Crystal & Space group & expt. & Functional & Remark & Result \\
\hline
Nb$_{2}$SiC & P6$_{3}$/mmc, no. 194 & - & r2SCAN meta-GGA & - & density 6.74 g/cm³; cohesive energy 6.90 eV/atom; states at Fermi level 0.301 per eV per atom \\
amorphous Si$_{0.92}$Al$_{0.08}$O$_{0.14}$N$_{1.22}$ & - & - & r2SCAN+rVV10 & a learned potential made the glass & density 3.016 g/cm³; Young's modulus 243.139 GPa; mean coordination of the cations 4.051; mean bond length 1.745 Å; formation energy -1.249 eV/atom \\
Sr$_{2}$La$_{6}$Li$_{3}$Mg & I4mm, no. 107 & - & r2SCAN meta-GGA & - & density 4.088 g/cm³; mean distance to the nearest neighbour 3.459 Å; lattice constant a 5.593 Å; lattice constant c 27.37 Å; mean distance from Mg to its 13 nearest neighbours 3.602 Å; mean distance from Li to its 13 nearest neighbours 3.593 Å \\
Zr$_{2}$Ni$_{3}$Ga$_{5}$ & Cmc2$_{1}$, no. 36 & - & r2SCAN meta-GGA & - & density 7.86 g/cm³; energy above competing phases 19 meV/atom; cohesive energy 4.53 eV/atom; states at Fermi level 0.36 per eV per atom \\
amorphous Si$_{34}$Ge$_{33}$Se$_{33}$ & - & - & r2SCAN+rVV10 & a learned potential made the glass & density 3.98 g/cm³ \\
Bi & C2/m, no. 12 & Bi (R-3m): density 9.747 g/cm³ (at STP), cohesive energy 49.7 kcal/mol (heat of atomization) & r2SCAN+rVV10 & - & density 10.45 g/cm³; energy above competing phases 67 meV/atom; cohesive energy 2.46 eV/atom; states at Fermi level 0.51 per eV per atom \\
amorphous Te$_{40}$Se$_{34}$Ge$_{26}$ & - & - & r2SCAN+rVV10 & a learned potential made the glass & density 4.84 g/cm³ \\
Cs$_{2}$GeBr$_{6}$ & Fm$\bar{3}$m, no. 225 & - & r2SCAN+rVV10 & - & density 4.53 g/cm³; cohesive energy 2.92 eV/atom \\
NaGaCl$_{4}$ & P2$_{1}$2$_{1}$2$_{1}$, no. 19 & - & r2SCAN+rVV10 & - & density 2.61 g/cm³; energy above competing phases -64 meV/atom; cohesive energy 3.26 eV/atom \\
UNi$_{4}$P$_{2}$ & P4$_{2}$/mnm, no. 136 & - & r2SCAN meta-GGA & - & density 9.87 g/cm³; energy above competing phases -18 meV/atom; cohesive energy 5.14 eV/atom; states at Fermi level 0.73 per eV per atom \\
ScIn$_{5}$S$_{4}$ & P2/m, no. 10 & - & r2SCAN+rVV10 & - & density 4.85 g/cm³; energy above competing phases 40 meV/atom; cohesive energy 3.84 eV/atom; states at Fermi level 0.11 per eV per atom \\
Ga2Te3 & I-42d & Ga2Te3 (F-43m): cohesive energy 3.04 eV per atom (heats of formation); Ga2Te3 (α, F-43m): density 5.57 g/cm³ (300 K) & r2SCAN+rVV10 & - & density 5.62 g/cm³; energy above competing phases 14 meV/atom; cohesive energy 3.08 eV/atom \\
Ba$_{3}$Ge$_{4}$Te & Pnma, no. 62 & - & r2SCAN+rVV10 & - & density 5.02 g/cm³; energy above competing phases 33 meV/atom; cohesive energy 4.16 eV/atom \\
CaIr$_{2}$Al$_{3}$ & P4/mmm, no. 123 & - & r2SCAN meta-GGA & - & density 8.527 g/cm³; mean distance to the nearest neighbour 2.665 Å; lattice constant a 2.971 Å; lattice constant c 11.15 Å; mean distance from the Ir site to its 8 nearest neighbours 2.606 Å \\
ZnAs$_{2}$O$_{4}$ & P2$_{1}$/c, no. 14 & density 4.62 g/cm³ (leiteite, single crystal) & r2SCAN meta-GGA & - & density 4.51 g/cm³; energy above competing phases -5 meV/atom; cohesive energy 4.06 eV/atom \\
amorphous Ni61Ir34Ca5 & - & - & r2SCAN meta-GGA & a learned potential made the glass & density 13.223 g/cm³; formation energy 0.129 eV/atom \\
Ta$_{5}$W$_{4}$Ni & P4/mmm, no. 123 & - & r2SCAN meta-GGA & - & density 17.26 g/cm³; mean distance to the nearest neighbour 2.760 Å; lattice constant a 3.221 Å; lattice constant c 15.75 Å; mean distance from the Ni site to its 8 nearest neighbours 2.710 Å \\
Sr$_{4}$Ni$_{3}$O$_{9}$ & P321, no. 150 & - & r2SCAN+U & - & density 5.55 g/cm³ \\
Co$_{4}$Ni$_{5}$ & I4/m, no. 87 & - & r2SCAN meta-GGA & - & density 9.12 g/cm³ \\
Th$_{2}$C & R$\bar{3}$m, no. 166 & - & r2SCAN+D4 & - & density 10.72 g/cm³ \\
Ta3Au2C & P3m1 & - & r2SCAN meta-GGA & - & density 16.44 g/cm³; energy above competing phases 110 meV/atom; cohesive energy 6.68 eV/atom; states at Fermi level 0.86 per eV per atom \\
Sc$_{6}$SbSe$_{5}$ & C2/m, no. 12 & - & r2SCAN meta-GGA & - & density 5.13 g/cm³; energy above competing phases 41 meV/atom; cohesive energy 4.96 eV/atom; states at Fermi level 0.55 per eV per atom \\
Ag6GaGe & P-6m2 & - & r2SCAN meta-GGA & - & density 9.54 g/cm³; energy above competing phases 86 meV/atom; cohesive energy 2.91 eV/atom; states at Fermi level 0.29 per eV per atom \\
Bi$_{2}$Se & P$\bar{3}$m1, no. 164 & - & r2SCAN+rVV10 & - & density 8.60 g/cm³; energy above competing phases 19 meV/atom; cohesive energy 2.82 eV/atom; states at Fermi level 0.10 per eV per atom \\